{"compound": "rhombohedral Al4C3", "space_group": "R-3m", "system": "+1.12% shear strain between [1-100] and [0001]", "method": "hybrid DFT (HSE06)", "computed E_g^dir [eV]": 2.924}